When SmTiGe (I4/mmm) is calculated with r²SCAN, the L* value is 74, the CIE a* is 0.00, the CIELAB yellow-blue coordinate b* is 8 and the CIELAB chroma is 8.
When Y2Fe3Al (P6_3/mmc) is calculated with r²SCAN, the L* value is 78, the CIE a* is 0.00, the CIELAB yellow-blue coordinate b* is 1 and the CIELAB chroma is 1.
We ran r²SCAN on Ta2NbMo2 (C2/m) and found that its L* value is 79, its CIE a* is 1, its CIELAB yellow-blue coordinate b* is 0.00 and its CIELAB chroma is 1.
We ran r²SCAN on SrRh3Ga2 (P6/mmm) and found that its L* value is 82, its CIE a* is -4, its CIELAB yellow-blue coordinate b* is 6 and its CIELAB chroma is 7.
We ran r²SCAN on ScPd8In2 (C2/m) and found that its L* value is 79, its CIE a* is 2, its CIELAB yellow-blue coordinate b* is 1 and its CIELAB chroma is 2.
When Ta2MnCo9 (P4/mmm) is calculated with r²SCAN, the L* value is 81, the CIE a* is 1, the CIELAB yellow-blue coordinate b* is -2 and the CIELAB chroma is 2.
When Cu5Al3 (Cmmm) is calculated with r²SCAN, the L* value is 81, the CIE a* is -2, the CIELAB yellow-blue coordinate b* is -2 and the CIELAB chroma is 2.
When SrCaAu2P2 (P-3m1) is calculated with r²SCAN, the L* value is 73, the CIE a* is -2, the CIELAB yellow-blue coordinate b* is 1 and the CIELAB chroma is 3.